| compound | symmetry | method | result |
|---|---|---|---|
| cubic Na3LaO3 | Pm-3m | PET-OMAD-S (machine-learned potential) | volume of the conventional unit cell 116.1 Å³; number of atoms in the cell 7 |
| scheelite-type PbWO4 | - | PET-OMat-S (machine-learned potential) | volume of the conventional unit cell 378.2 Å³; number of atoms in the cell 24; volume per atom 15.76 Å³ |
| CsCd4P2As | P4/mmm | r2SCANh | volume of the conventional unit cell 215.8 Å³; number of formula units Z 1; volume per atom 26.97 Å³ |
| tetragonal CsLiHgTe2 | I-4m2 | hybrid DFT (HSE06) | volume of the conventional unit cell 343.9 Å³; number of atoms in the cell 10 |
| Ag2Ga2Te3S | C2 | r2SCAN+rVV10 | volume of the conventional unit cell (16 atoms) 441.8 Å³ |
| tetragonal Fe2IrCu | P4/mmm | DFT (r2SCAN) | volume of the conventional unit cell 51.48 Å³; number of atoms in the cell 4 |
| YSb2O4Cl | P4/mmm | DFT (r2SCAN) | volume of the conventional unit cell 124.6 Å³; number of formula units Z 1 |
| tetragonal Pd2Ni4ZnCd5 | I4/mmm | PET-OMAD-S (machine-learned potential) | volume of the conventional unit cell 351.5 Å³; number of formula units Z 2; volume per atom 14.65 Å³ |
| BaCaIr4 | P-3m1 | DFT (r2SCAN) | volume of the conventional unit cell 228.0 Å³; number of formula units Z 2 |
| orthorhombic KAg11V4O16 | Pbca | r2SCAN+D3 | volume of the conventional unit cell (Z = 4) 1786 Å³ |
| cubic antiperovskite Sr3SiO | Pm-3m | PBEsol+D3(BJ) | volume of the conventional unit cell 120.4 Å³; number of formula units Z 1; volume per atom 24.07 Å³ |
| TlAgMnSnBr6 | R3 | optPBE-vdW | volume of the conventional unit cell (hexagonal axes, 30 atoms) 958.3 Å³ |
| rhombohedral LuGaF6 | R-3 | DFT (r2SCAN) | volume of the conventional unit cell (hexagonal axes, Z = 3) 347.5 Å³ |
| cubic LuN | Fm-3m | rev-vdW-DF2 | volume of the conventional unit cell (Z = 4) 106.2 Å³; volume per atom 13.28 Å³ |
| tetragonal Ba2InSbO6 | P4/mmm | DFT (r2SCAN) | volume of the conventional unit cell (10 atoms) 144.8 Å³ |
| rhombohedral Hf2PdAl3 | R-3m | HSE12s | volume of the conventional unit cell (hexagonal axes) 305.9 Å³; number of atoms in the cell 18; volume per atom 16.99 Å³ |